Simulation summary

[r²SCANh] Ge5 O24 S1 Zn12 (space group P1): total magnetic moment = 0.00 μB per formula unit